DFT results

When GaS (R-3m) is calculated with HSEsol, the unit cell volume (hexagonal axes, 12 atoms) is 267.1 Å³ and the volume per atom is 22.26 Å³.